Task: estimate the r²SCAN result for PtIn8O8 (platinum indium oxide) [Fm-3m].
Answer: electronic permittivity 6.94, ionic permittivity 7.46, refractive index 2.63, birefringence 0.000, reflectance below the gap 0.202 and electronic polarisability 42.8 Å³ per formula unit

Q: What does HSE give for C16H16N2O4Se [C2/c]?
A: The computed band gap is 2.8 eV.